Simulation summary

Q: What does DFT-PBEsol give for tetragonal LaCo2Zn2 [No. 139]?
A: The unit cell volume is 162.4 Å³ and the number of formula units Z is 2.